{"compound": "SrMn3(BO3)4", "space_group": "C2, #5", "method": "r2SCAN+U shifted to the HSE06 gap", "calculated absorption threshold measured from the band-gap energy [eV]": 0.38, "lowest photon energy with direct absorption coefficient α_dir ≥ 10 μm⁻¹ [eV]": 1.33, "ideal solar cell efficiency for a 0.5 μm thick absorber with direct absorption only [%]": 20.4}
{"compound": "Sr5Sn4", "space_group": "C2/m, #12", "method": "r2SCAN", "absorption cross section per particle volume (C_abs/V) for a small sphere immersed in water, 400 to 700 nm [μm²/μm³]": 14, "absorption cross section per particle volume (C_abs/V) for a small sphere immersed in water, 700 to 1350 nm [μm²/μm³]": 3.5}
{"compound": "Nb3Au", "space_group": "Cmmm, #65", "method": "r2SCAN", "CIELAB lightness": 83, "a*": 2, "b* value": 4, "metric chroma C*ab": 5}
{"compound": "Y3Al5O12", "space_group": "Ia-3d, #230", "system": "diffusion of the N_O-V_O complex, garnet, singly positive", "method": "r2SCAN", "E_mig for 3D diffusion [eV]": 1.43, "maximum saddle-point energy of jumps in which the solute moves [eV]": 0.93}
{"compound": "HfNiCu", "space_group": "Cmmm, #65", "method": "r2SCAN", "CIELAB lightness": 73, "a*": 1, "b* value": -3, "metric chroma C*ab": 4}
{"compound": "Tl2Zn3Se4", "space_group": "Pmc2_1, #26", "method": "HSE06", "calculated minimum direct energy gap [eV]": 2.05}
{"compound": "Ti2PtSi2", "space_group": "C2/m, #12", "method": "PET-MAD-S 1.6 (machine-learned potential)", "volume [Å^3/atom]": 15}
{"compound": "zircon-type YbVO4 (100) surface", "system": "O-terminated, with YbVO2 beneath", "method": "r2SCAN", "surface energy per unit area [J m⁻²]": 0.7}